| crystal | space group | theory | remark | result |
|---|---|---|---|---|
| SbSO | I4/mmm, No. 139 | mBEEF | - | conventional cell volume 210.0 Å³; number of formula units Z 4 |
| TaW3B2 | Fmm2, No. 42 | DFT (r2SCAN) | - | conventional cell volume 301.4 Å³; number of atoms in the cell 24 |
| antifluorite Li2Se | Fm-3m, No. 225 | BLYP | - | conventional cell volume 224.0 Å³; number of formula units Z 4 |
| rock-salt VN | Fm-3m | GFN1-xTB (tight binding) | - | conventional cell volume (8 atoms) 66.20 Å³ |
| WRu2Cu | Fm-3m, No. 225 | revTPSS | - | conventional cell volume 219.3 Å³; number of atoms in the cell 16 |
| Sr2GaPb | Amm2, No. 38 | DFT (PBE) | - | conventional cell volume 276.5 Å³; number of atoms in the cell 8 |
| Al3NPSb | P3m1 | TPSS | - | conventional cell volume 115.2 Å³; number of atoms in the cell 6; volume per atom 19.21 Å³ |
| Tc3O8F5 | P-1 | r²SCAN+rVV10 | - | conventional cell volume (Z = 2) 409.9 Å³ |
| BeCuGaSe3 | Cm, No. 8 | r²SCAN+SOC | - | conventional cell volume 242.1 Å³; number of formula units Z 2; volume per atom 20.18 Å³ |
| Fe4O5 | Cmcm | MACE-MPA-0 (machine-learned potential) | not the ground state | conventional cell volume (Z = 4) 385.5 Å³; volume per atom 10.71 Å³ |
| Pt2GeSi | P4mm, No. 99 | DFT (PBE) | - | conventional cell volume (4 atoms) 63.13 Å³ |
| TaMoC2 | P-6m2 | DFT (r2SCAN) | - | conventional cell volume (Z = 1) 43.56 Å³; volume per atom 10.89 Å³ |
| K3Sb2(NO3)2F7 | C2/m, No. 12 | DFT (r2SCAN) | - | conventional cell volume 599.6 Å³; number of atoms in the cell 40 |
| CsCuO2 | Cmcm, No. 63 | DFT (PBEsol) | - | conventional cell volume (16 atoms) 343.7 Å³ |
| TeSe | P3221, No. 154 | r²SCAN+rVV10 | - | conventional cell volume (Z = 3) 181.8 Å³; volume per atom 30.29 Å³ |
| RbBrF | I4/mmm, No. 139 | DFT (r2SCAN) | - | conventional cell volume 320.7 Å³; number of atoms in the cell 12 |
| SnGeO4 | I41md, No. 109 | optB88-vdW | - | conventional cell volume 266.1 Å³; number of atoms in the cell 24 |
| InGaAt6 | C2, No. 5 | PET-MAD-S 1.6+D3(BJ) (machine-learned potential) | - | conventional cell volume (16 atoms) 620.8 Å³; volume per atom 38.80 Å³ |
| Mn2RuSn | I-4m2 | DFT (r2SCAN) | - | conventional cell volume 123.4 Å³; number of atoms in the cell 8 |
| LaPt3 | Pm-3m, No. 221 | r²SCAN+rVV10 | - | conventional cell volume 73.72 Å³; number of atoms in the cell 4 |
| Pd2GeSi | Pmm2 | DFT (PBE) | - | conventional cell volume 67.47 Å³; number of formula units Z 1 |
| KCuSe | P63/mmc, No. 194 | DFT (PBEsol) | - | conventional cell volume 141.3 Å³; number of formula units Z 2 |
| MnFeTi2O6 | R3, No. 146 | DFT (PBEsol) | - | conventional cell volume (hexagonal axes, Z = 3) 303.8 Å³ |
| Re3B | Cmcm | SevenNet-l3i5 (machine-learned potential) | - | conventional cell volume (Z = 4) 201.9 Å³ |